DFT results

Crystal, Space group, Theory, Result
CaLaMo2O6, Pm, r2SCAN+U, energy above the convex hull 9 meV atom⁻¹; volumetric mass density 6.06 g/cc
Eu2Co4GeP3, P4mm, DFT (r2SCAN), volumetric mass density 7.63 g/cc; energy above the lowest-energy combination of other phases 3 meV atom⁻¹; cohesive energy (E_coh) 4.52 eV/atom; density of states at the Fermi level 0.66 per eV per atom
YIr2Si, I41/amd, DFT (r2SCAN), average QTAIM charge of Y 1.86 e; average QTAIM charge of Ir -1.63 e; average QTAIM charge of Si 1.40 e
LaNiZnSn2, P4/nmm, DFT (r2SCAN), unscreened plasma energy ħω_pl 4.1 eV; r.m.s. band velocity at the Fermi level 0.62 ×10⁶ m/s; Fermi-level density of states g(EF) summed over spin 0.36 per eV per atom; electron–phonon mass-enhancement parameter λ 0.33; λtr 0.31; phonon energy at which the cumulative transport electron-phonon coupling reaches half its total 11 meV